DFT (r2SCAN) predicts that Ti₂PtAgAl₂ [P6̄m2, No. 187] has a density of states at the Fermi level with spin-orbit coupling of 0.44 per eV per atom.

hybrid DFT (HSE06) gives NbRuAl₂ [P4/mmm, No. 123] a bulk modulus B of 181 GPa.

DFT (r2SCAN) gives EuVO₄ [I4₁/a, No. 88] (T/K = 300) an ω at 50% κ_ph accumulation of 62 cm-1 and an ω at 90% κ_ph accumulation of 208 cm-1.

hybrid DFT (HSE06) gives the (C_As + Cu_Ga) complex in cubic GaAs (remark: another spin is within 0.1 eV) a defect magnetic moment μ in the q = -1 state of 2 Bohr magnetons.

r²SCAN+rVV10 gives Ba₂P₇Br [P2₁/m, No. 11] a G-modulus of 19.2 GPa, an elastic modulus of 48.6 GPa, a Poisson's ratio of 0.27, a crystal density of 3.70 g/cc, a bulk modulus −V(∂P/∂V) of 34.5 GPa and an A_U of 0.18.

DFT (r2SCAN) predicts that Ca₄Ag₃In [R3̄m, No. 166] has a formation energy of -0.36 eV/atom.

AMSET without the carriers' screening of phonons (r²SCAN's bands fitted to HSE06's, with spin-orbit coupling) predicts that Ga₂AlN₃ [Cmc2₁, No. 36] (temperature: 600, bands: hse06, carriers: holes, doping: 19) has a μ_p at 600 K from AMSET of 9 cm²/Vs, an AMSET-calculated p-type mobility at 600 K along the axis with the second-highest mobility of 7 cm²/Vs, a POP share of the total hole scattering rate at 600 K (pure crystal) of 88 %, a Fröhlich scattering rate for holes in the pristine material at 600 K of 107.0 per ps, a hole mobility at p = 10¹⁹ cm⁻³ and 600 K (AMSET) of 6 cm²/Vs and a p-type conductivity at p = 10¹⁹ cm⁻³ and 600 K (AMSET) of 10 S/cm.

DFT (r2SCAN) gives Y-211 (BaY₂CuO₅) a √⟨u_a²⟩ of Ba at 298 K of 0.080 Å, a Ba rms displacement from equilibrium along b, ⟨u_b²⟩^(1/2), at 298 K of 0.081 Å, an rms displacement of Ba along c at 298 K of 0.094 Å, a √⟨u_a²⟩ of Y at 298 K of 0.061 Å, an Y rms displacement from equilibrium along b, ⟨u_b²⟩^(1/2), at 298 K of 0.062 Å and an rms displacement of Y along c at 298 K of 0.063 Å.

r²SCAN+rVV10 predicts that SnSiP [Cmcm, No. 63] (remark: metallic, and in good metals electrons carry most of the heat) has a K/μ of 2.04, a v_l of 4.75 km/s, a speed of sound (transverse waves) of 2.59 km/s, a v_m of 2.88 km/s, a Debye temp. of 303 K and a κ_min of 0.69 W/mK.

DFT (r2SCAN) gives Ti₂CBi [R3̄m, No. 166] a reflectance at a wavelength of 450 nm of 48 %, a reflectance at a wavelength of 550 nm of 56 %, a reflectance at a wavelength of 633 nm of 58 % and a reflectance at a wavelength of 650 nm of 59 %.

hybrid DFT (HSE06) predicts that CePaSe4 [P4/mmm] has a theoretical direct gap E_g^dir of 1.05 eV.

DFT (r2SCAN) predicts that BaRu₂Si₂ [I4/mmm, No. 139] has a shortest Ru–Si bond length of 2.35 Å and a shortest Ba–Ru bond length of 3.54 Å.

r²SCAN+rVV10 predicts that SrPb4Bi5Cu5O10Se5 [P4/n] has a formation energy of -1.03 eV/atom.

DFT (r2SCAN) gives MgNb4Pt5 [P4/mmm] a magnesium electric field gradient (V_zz) of 0.01 ×10²¹ V/m².

DD-RSH-CAM predicts that the Li_Ca defect in CaMg₃SiN₄ [I4₁/a, No. 88] (remark: further charges may be stable) has a trap level E_t − E_v (0/−) of 0.98 eV and a trap depth E_c − E_t (0/−) of 3.37 eV.

HSE06+D3 predicts that BCl₃ [P6₃/m, No. 176] has a net spin moment of 0.00 Bohr magnetons per atom.